Simulation summary

## monoclinic Ba2Ta6O15(SeO3)2 in C2/m
DFT-r2SCAN results
volume of the unit cell: 899.6 Å³
number of atoms in the cell: 62